First-principles data

We ran r²SCAN on the 189Os Mössbauer effect in rhombohedral LiCa3OsO6 [R-3c] and found that its isomer shift δ at the Os site referred to the iridium-189 source is -0.33 mm/s.
We ran r2SCAN+rVV10 on the 189Os Mössbauer spectrum of Cs6OsP4 [P63mc] and found that its isomer shift δ at the Os site referred to the iridium-189 source is -1.27 mm/s.
We ran r²SCAN on the 189Os Mössbauer spectrum of CaOs2O6 [P-31m] and found that its isomer shift δ at the Os site referred to the iridium-189 source is -0.07 mm/s.
When the 189Os Mössbauer effect in hexagonal NaMg4Os2H13 [P63/mmc] is calculated with r²SCAN, the isomer shift δ at the Os site referred to the iridium-189 source is 0.03 mm/s.